Computed values

Q: What does DFT-r2SCAN give for Ba2Cu(BO3)2 (C2/m)?
A: The bulk modulus is 73 GPa.

Task: estimate the DFT-r2SCAN result for Zr2Pd3Pt4 (No. 12).
Answer: bulk modulus 212 GPa